| Formula | Symmetry | Case | Functional | Remark | Substitution energy [eV] |
|---|---|---|---|---|---|
| V2O3F3 | P1 | Nb substituting for V (site 1 of 4), 1 in 12 | GGA-PBEsol | doubtful: two programs disagree under PBEsol | -1.1 |
| TaNb2MoC2 | P3m1 | point defect B_C (next to 6 Nb), 1 in every 8 substituted | r²SCAN | - | 0.6 |
| HfS3 | P21/m | Zn substituting for Hf, 1 in 12 | rev-vdW-DF2 | - | 5.5 |
| Mg4Zn3 | R-3 | Cu substituting for Mg (next to 8 Mg and 6 Zn), 1 in 16 | GGA-PBEsol | - | -0.3 |
| ordered W0.25Mo0.75S0.5Te1.5 | P3m1 | point defect Bi_Te (site 5 of 6), 1 in every 18 substituted | rev-vdW-DF2 | - | 1.0 |
| Rb2K4SbBi | P-6m2 | Cs substituting for Rb (next to 3 Bi and 6 K), 1 in 6 | GGA-PBEsol | - | 0.1 |
| V3AsN | Cmcm | point defect P_N, 1 in every 6 substituted | DFT-LDA | doubtful: it includes the strain energy of another functional's geometry | 3.5 |
| SrTaNO2 | P4mm | point defect P_N, 1 in every 6 substituted | PET-OMAD-S (machine-learned potential) | - | 2.3 |
| Ag2HgSiS2Se2 | C2 | As substituting for Se, 1 in 8 | WC | doubtful: it includes the strain energy of another functional's geometry | 1.1 |
| Nb3Si2 | P4/mbm | point defect Pb_Si, 1 in every 12 substituted | r2SCAN-L | doubtful: it includes the strain energy of another functional's geometry | 3.5 |
| ordered HfS0.5Se1.25Te0.25 | Pm | point defect As_Se (site 4 of 5), 1 in every 20 substituted | BEEF-vdW | doubtful: it includes the strain energy of another functional's geometry | 2.1 |
| Ag2FeSiS4 | Pc | point defect Bi_Si, 1 in every 4 substituted | DFT-LDA | doubtful: it includes the strain energy of another functional's geometry | 1.9 |
| KInO2 | R-3m | point defect Zn_In, 1 in every 7 substituted | r2SCAN+D3(BJ) | - | 3.0 |
| Cd5ZnS4Te2 | P3m1 | point defect Br_Te (site 2 of 2), 1 in every 8 substituted | r2SCAN+rVV10 | - | -0.1 |
| RuNi3Si4 | R3 | point defect Sb_Si (next to 6 Ni, 1 Ru and 6 Si), 1 in every 16 substituted | PET-OMat-S (machine-learned potential) | - | 2.2 |
| WTiC2 | P31m | point defect Mn_Ti (3-fold site), 1 in every 9 substituted | PET-OMat-S (machine-learned potential) | - | 1.1 |